DFT-r2SCAN predicts that HfTi4N4 (C2/c) has a magnetic moment of 0.00 μB/formula unit.

DFT-r2SCAN predicts that Sc4AsS2 (Pnma) has a magnetic moment of 0.00 μB/formula unit.

DFT-PBE predicts that CaCo4O8 (No. 166) (remark: another spin order may be lower) has a magnetic moment of 2.03 μB/formula unit.

DFT-r2SCAN predicts that MgCuSn3 (No. 65) has a magnetic moment of 0.00 μB/formula unit.

r2SCAN+U gives Sr2Fe2(PO4)3F2 (P-1) a magnetic moment of 0.00 μB/formula unit.

r2SCAN+rVV10 gives Cs2NiH6 (No. 225) a magnetic moment of 0.00 μB/formula unit.

DFT-PBE gives CuAlF6 (No. 155) a magnetic moment of 0.00 μB/formula unit.

HSE06+D3 predicts that AgZnGaS3 (No. 122) has a magnetic moment of 0.00 μB/formula unit.

DFT-r2SCAN gives HoFeCo (No. 74) (remark: 4f moments left out) a magnetic moment of 3.14 μB/formula unit.

DFT-PBE predicts that PrFe2Si2 (No. 139) (remark: 4f moments left out) has a magnetic moment of 0.00 μB/formula unit.

DFT-PBE gives Hf6V7Ni (No. 194) a magnetic moment of 0.00 μB/formula unit.

r2SCAN+rVV10 predicts that C12H32Br2NiO4S6 (No. 2) has a magnetic moment of 0.00 μB/formula unit.

DFT-r2SCAN predicts that HfTiO (No. 65) has a magnetic moment of 0.00 μB/formula unit.

DFT-PBEsol predicts that Pb2HfRuO6 (No. 12) (remark: another spin order may be lower) has a magnetic moment of 2.0 μB/formula unit.

DFT-HSE06 gives Sc4Mn4Si3Ge (Pm) (remark: another spin order may be lower) a magnetic moment of 15.50 μB/formula unit.

DFT (LDA) predicts that TiTaFeCo (F-43m) (remark: another spin order may be lower) has a magnetic moment of 1.37 μB/formula unit.

DFT-r2SCAN predicts that AcMgAgAs2 (No. 156) has a magnetic moment of 0.00 μB/formula unit.

DFT-r2SCAN predicts that InRhVO6 (Pc) (remark: the magnetic order is undecided) has a magnetic moment of 1.00 μB/formula unit.

r2SCAN+rVV10 gives MnAlTe4 (No. 10) a magnetic moment of 0.00 μB/formula unit.

DFT-r2SCAN predicts that NaZn2F6 (No. 162) (remark: the magnetic order is undecided) has a magnetic moment of 1.00 μB/formula unit.

DFT-r2SCAN gives Ni2Mo3Se4 (No. 2) (remark: the magnetic order is undecided) a magnetic moment of 2.40 μB/formula unit.

DFT-PBEsol gives MnRuIr4 (No. 10) (remark: another spin order may be lower) a magnetic moment of 1.36 μB/formula unit.

DFT-r2SCAN gives Zr2S3 (No. 12) a magnetic moment of 0.00 μB/formula unit.

DFT-PBEsol gives MnAl3N (No. 123) (remark: another spin order may be lower) a magnetic moment of 2.62 μB/formula unit.